With DFT (r2SCAN), we obtain for Sn3Pt2PdLa2Ca [Amm2, orthorhombic] an energy above hull of 7 meV/atom, a cohesive energy of 4.96 eV/atom, a states at Fermi level of 0.35 per eV per atom, an unenhanced Sommerfeld coefficient of 7.47 mJ/(mol K²), a density of 9.26 g/cm³ and a formation energy with spin-orbit coupling of -1.032 eV/atom.
Calculations on CoNi5Ir [I4mm] with PBEsol+DMFT yield an electronic heat capacity coefficient γ of 97.30 mJ/(mol K²).
Calculations on SnMn4Se8 [R-3m, rhombohedral] with DFT (r2SCAN) yield an energy above hull of 47 meV/atom, a cohesive energy of 3.45 eV/atom, a states at Fermi level of 0.44 per eV per atom, an unenhanced Sommerfeld coefficient of 13.4 mJ/(mol K²), a density of 5.13 g/cm³ and a formation energy with spin-orbit coupling of -0.650 eV/atom.
Calculations on Zr5Hf [P6/mmm, hexagonal] with DFT (r2SCAN) yield an energy above hull of 1 meV/atom, a cohesive energy of 5.82 eV/atom, a states at Fermi level of 0.76 per eV per atom, an unenhanced Sommerfeld coefficient of 10.68 mJ/(mol K²), a density of 7.67 g/cm³ and a formation energy with spin-orbit coupling of -0.015 eV/atom.
With DFT (r2SCAN), we obtain for Al3Zr3Sc2 [Pm, monoclinic] an energy above hull of 98 meV/atom, a cohesive energy of 4.83 eV/atom, a states at Fermi level of 0.60 per eV per atom, an unenhanced Sommerfeld coefficient of 11.28 mJ/(mol K²) and a density of 4.50 g/cm³.
With DFT (r2SCAN), we obtain for RhCoTiHf [F-43m, cubic] an energy above hull of 97 meV/atom, a cohesive energy of 5.88 eV/atom, a states at Fermi level of 0.64 per eV per atom, an unenhanced Sommerfeld coefficient of 6.04 mJ/(mol K²), a density of 10.41 g/cm³ and a formation energy with spin-orbit coupling of -0.585 eV/atom.
With PBEsol+DMFT, we obtain for GaFeCr2N [P4/mmm, tetragonal] (+2.4% biaxial (001) strain at constant perpendicular cell length) an electronic heat capacity coefficient γ of 47.975 mJ/(mol K²).
With r2SCAN+rVV10, we obtain for Rb4Y3HfS8 [R-3m] an energy above hull of 35 meV/atom, a cohesive energy of 5.01 eV/atom, a states at Fermi level of 0.30 per eV per atom, an unenhanced Sommerfeld coefficient of 11.4 mJ/(mol K²), a density of 4.19 g/cm³ and a formation energy with spin-orbit coupling of -2.035 eV/atom.